Computed values

Crystal & Symmetry & Case & Theory & Acceptor energy level E$_{A}$ measured from the top of the valence band [eV] & Deepest defect level measured from the nearest band edge [eV] \\
\hline
rocksalt CaS & Fm$\bar{3}$m, #225 & Na-for-Ca substitution & r²SCAN, against HSE06's band edges & 0.39 & 0.39 \\